Calculated properties

NOSc2 (R-3m, rhombohedral), neutral V_O defect, 28-atom supercell, elemental reference states / HSE06 hybrid DFT (remark: doubtful: it includes the strain energy of another functional's geometry) / defect formation enthalpy ΔHf: 6.2 eV
HfS2TaTe2 (P3m1, trigonal), neutral Hf_Ta defect, 24-atom supercell, elemental reference states / PET-MAD-S 1.6 (machine-learned potential) (remark: doubtful: it includes the strain energy of another functional's geometry) / defect formation enthalpy ΔHf: -1.8 eV
AuNi3Si6 (R-3m, rhombohedral), neutral V_Ni defect, Wyckoff position 6c at (0, 0, 0.42), Ni-rich limit / r2SCAN meta-GGA / defect formation enthalpy ΔHf: 2.3 eV
GaSb2Ti3Zr3 (P-62m, hexagonal), neutral Ti_Sb defect, 27-atom supercell, elemental reference states / GGA-PBEsol / defect formation enthalpy ΔHf: 3.7 eV